IrAgIn4 (I4/mcm) / r2SCAN meta-GGA / magnetic moment: 0.00 μB per formula unit
Co2PtPd (Pmmm) / LAK (remark: another spin order may be lower) / magnetic moment: 4.85 μB per formula unit
trigonal PtBi2 (P31m) / rev-vdW-DF2 / magnetic moment: 0.00 μB per formula unit
ScZr2Ti (Pmmn) / r2SCAN meta-GGA / magnetic moment: 0.00 μB per formula unit
BaPbUCoO6 (P4/nmm) / PBEsol+U (remark: doubtful; another spin order may be lower) / magnetic moment: 3.0 μB per formula unit
Cd3GaO4 (I-42m) / r2SCAN meta-GGA / magnetic moment: 0.00 μB per formula unit
Rb4ScPa3Te8 (R-3m) / r2SCAN+rVV10 / magnetic moment: 0.00 μB per formula unit
Ni4Bi2S (P63/mmc) / r2SCAN+rVV10 / magnetic moment: 0.00 μB per formula unit
ThSn2Te4 (I-42d) / r2SCAN+rVV10 / magnetic moment: 0.00 μB per formula unit
MgMnRh4O8 (F-43m) / RPBE (remark: another spin order may be lower) / magnetic moment: 5.00 μB per formula unit
Mg6NiFeO8 (P4/mmm) / r2SCAN+U / magnetic moment: 0.00 μB per formula unit
Rb3CuF6 (P21/c) / r2SCAN meta-GGA / magnetic moment: 0.00 μB per formula unit